Computed values

Na6GaGe2 (R-3m)
functional: r2SCAN+rVV10
modulus of rigidity: 10 GPa
Young's modulus E: 26 GPa